* triclinic Rb4SiO4 (P-1): MACE-MPA-0 (machine-learned potential) volume of the unit cell 376.2 Å³, number of atoms in the cell 18, volume per atom 20.90 Å³
* cubic KSbO3 (Fd-3m): r²SCAN+rVV10 conventional cell volume (80 atoms) 1146 Å³
* tetragonal W2CuAl5 (P-4m2): DFT-r2SCAN cell volume V (Z = 1) 114.8 Å³
* TaNi5 (P-62m): DFT-PBEsol volume of the unit cell (6 atoms) 68.38 Å³
* alpha-quartz GeO2: DFT-PBE volume of the conventional unit cell 129.3 Å³, number of formula units Z 3, volume per atom 14.37 Å³
* tetragonal InAlP2 (P-4m2): DFT (LDA) volume of the unit cell 88.88 Å³, number of formula units Z 1, volume per atom 22.22 Å³
* tetragonal FeIr4Cd3 (P4/mmm): DFT-HSE06 conventional cell volume (Z = 1) 125.8 Å³, volume per atom 15.73 Å³
* tetragonal NaGe (P4/mmm): DFT-r2SCAN cell volume V (Z = 1) 40.28 Å³
* trigonal ZrNb4VN6 (P3m1): DFT-PBEsol unit cell volume 124.3 Å³, number of formula units Z 1
* orthorhombic Ba3AgTl2 (Cmmm): DFT-r2SCAN unit-cell volume 442.3 Å³, number of formula units Z 2
* monoclinic HfTiN2Se (C2/m): DFT-PBEsol unit cell volume (20 atoms) 273.7 Å³
* rhombohedral Rb2CdSnBr6 (R3): DFT-r2SCAN unit cell volume (hexagonal axes, 30 atoms) 1060 Å³
* LiSbSiO5 (Cc): DFT-r2SCAN unit cell volume (32 atoms) 367.7 Å³
* V4Fe4Ir5 (I4/m): DFT-r2SCAN unit cell volume 330.0 Å³, number of formula units Z 2
* Co7Ni (Fm-3m): BEEF-vdW volume of the unit cell 352.2 Å³, number of formula units Z 4
* Sr2GaSi (Amm2): PET-OMAD-S (machine-learned potential) conventional cell volume 226.3 Å³, number of formula units Z 2
* monoclinic WSeS (C2/m): PBE+D3(BJ) volume of the unit cell 449.3 Å³, number of formula units Z 8
* rhombohedral GaAlNP (R3m): PET-OMat-S (machine-learned potential) unit cell volume (hexagonal axes, Z = 3) 191.2 Å³
* trigonal MgTa2O6 (P312): DFT-HSE06 volume of the unit cell (Z = 4) 417.6 Å³
* CaBiF5 (P21/c): DFT-r2SCAN unit-cell volume (28 atoms) 401.2 Å³
* delta-NbN: DFT-PBE conventional cell volume 86.61 Å³, number of formula units Z 4
* rhombohedral La2Rh3Hg (R-3m): DFT-PBEsol unit cell volume (hexagonal axes, 18 atoms) 350.8 Å³
* trigonal CaLu2O2F4 (P-3m1): DFT-HSE06 volume of the unit cell (9 atoms) 115.7 Å³
* In2Au2Al3Sb7 (R3m): DFT-PBEsol conventional cell volume (hexagonal axes) 1278 Å³, number of formula units Z 3